Simulation summary

| formula | space group | system | method | remark | result |
|---|---|---|---|---|---|
| chrysene (C₁₈H₁₂) | - | - | r²SCAN+rVV10 | - | nearest-neighbour bond length d(C–H) 1.08 Å; minimum C–C interatomic distance 1.36 Å |
| La2Y3S4 | C2/m | - | r²SCAN | - | electric field gradient Vzz at La -2.10 ×10²¹ V/m²; asymmetry parameter η of the La EFG tensor 0.63; La quadrupolar coupling constant CQ (absolute value) 10.5 MHz; highest nuclear quadrupole resonance frequency of lanthanum 2.14 MHz |
| TbHg (100) deposited on orthorhombic cesium lead bromide (010) | - | - | r²SCAN+rVV10 with HSE06 band edges | this method failed a lab check: a barrier's change between two metals on one substrate; 4f levels left out | Schottky barrier height for holes 1.37 eV |
| C2H2BrN3Zn | P21/c | holes | HSE06 + spin-orbit coupling | The holes are so heavy that they may hop rather than move in bands, which the calculation assumes | absolute Seebeck coefficient S(T = 900 K) at doping level N = 1e+18 cm⁻³ 827 μV/K; absolute Seebeck coefficient S(T = 900 K) at doping level N = 1e+19 cm⁻³ 629 μV/K; absolute Seebeck coefficient S(T = 900 K) at doping level N = 1e+20 cm⁻³ 430 μV/K; absolute Seebeck coefficient S(T = 900 K) at doping level N = 1e+21 cm⁻³ 230 μV/K |